First-principles data

Within r2SCAN, rhombohedral ordered USe0.5S0.5 (R-3m, No. 166) is found to have a hull distance of 4 meV/atom, a cohesive energy of 5.70 eV/atom, a D(E_F) of 0.57 per eV per atom, a band-structure Sommerfeld coefficient γ_band of 2.68 mJ/(mol K²), a density ρ of 10.29 g/cm³ and an E_form (SOC) of -1.570 eV/atom.
orthorhombic Sc11Mg9Ni4 (Cmmm, No. 65) was studied in r2SCAN, where its hull distance equals 11 meV/atom, its cohesive energy equals 3.45 eV/atom, its D(E_F) equals 0.94 per eV per atom, its band-structure Sommerfeld coefficient γ_band equals 53.3 mJ/(mol K²) and its density ρ equals 3.18 g/cm³.
Within r2SCAN, orthorhombic La3PdAu2 (Cmmm, No. 65) is found to have a hull distance of 77 meV/atom, a cohesive energy of 4.59 eV/atom, a D(E_F) of 0.81 per eV per atom, a band-structure Sommerfeld coefficient γ_band of 11.46 mJ/(mol K²), a density ρ of 9.70 g/cm³ and an E_form (SOC) of -0.816 eV/atom.
Within r2SCAN, orthorhombic ScTi5Ir6 (Immm, No. 71) is found to have a hull distance of 29 meV/atom, a cohesive energy of 6.80 eV/atom, a D(E_F) of 0.86 per eV per atom, a band-structure Sommerfeld coefficient γ_band of 24.5 mJ/(mol K²), a density ρ of 13.12 g/cm³ and an E_form (SOC) of -0.949 eV/atom.
cubic Ta6NbGa (Pm-3, No. 200) was studied in r2SCAN, where its hull distance equals 68 meV/atom, its cohesive energy equals 7.20 eV/atom, its D(E_F) equals 0.66 per eV per atom, its band-structure Sommerfeld coefficient γ_band equals 12.40 mJ/(mol K²), its density ρ equals 14.59 g/cm³ and its E_form (SOC) equals -0.078 eV/atom.
tetragonal TaPd4Pt4 (I4/mmm, No. 139) was studied in r2SCAN, where its hull distance equals 0.0 meV/atom, its cohesive energy equals 5.63 eV/atom, its D(E_F) equals 0.93 per eV per atom, its band-structure Sommerfeld coefficient γ_band equals 19.80 mJ/(mol K²), its density ρ equals 16.78 g/cm³ and its E_form (SOC) equals -0.391 eV/atom.
tetragonal Nb2VRu3 (P4/mmm, No. 123) was studied in r2SCAN, where its hull distance equals 57 meV/atom, its cohesive energy equals 6.33 eV/atom, its D(E_F) equals 0.96 per eV per atom, its band-structure Sommerfeld coefficient γ_band equals 13.62 mJ/(mol K²) and its density ρ equals 9.99 g/cm³.
Within r²SCAN+U+rVV10, monoclinic CoBr3 (C2/m, No. 12) is found to have a hull distance of 151 meV/atom, a D(E_F) of 0.84 per eV per atom, a band-structure Sommerfeld coefficient γ_band of 7.92 mJ/(mol K²) and a density ρ of 4.86 g/cm³.
Within r2SCAN, monoclinic Sc2Mn4Cu3C3 (C2/c, No. 15) is found to have a hull distance of 72 meV/atom, a cohesive energy of 4.85 eV/atom, a D(E_F) of 0.49 per eV per atom, a band-structure Sommerfeld coefficient γ_band of 13.9 mJ/(mol K²) and a density ρ of 6.33 g/cm³.
monoclinic Fe6Co (C2/m, No. 12) was studied in r2SCAN, where its hull distance equals 1 meV/atom, its cohesive energy equals 4.75 eV/atom, its D(E_F) equals 0.55 per eV per atom, its band-structure Sommerfeld coefficient γ_band equals 9.03 mJ/(mol K²) and its density ρ equals 8.07 g/cm³.
Within r2SCAN, Cu3ZnSi (R-3m) is found to have a hull distance of 77 meV/atom, a cohesive energy of 3.58 eV/atom, a D(E_F) of 0.25 per eV per atom, a band-structure Sommerfeld coefficient γ_band of 2.95 mJ/(mol K²) and a density ρ of 7.10 g/cm³.
orthorhombic Sr2GdO4 (Pbam, No. 55) was studied in r2SCAN, where its hull distance equals 80 meV/atom, its cohesive energy equals 5.68 eV/atom, its D(E_F) equals 0.31 per eV per atom, its band-structure Sommerfeld coefficient γ_band equals 5.04 mJ/(mol K²) and its density ρ equals 5.85 g/cm³.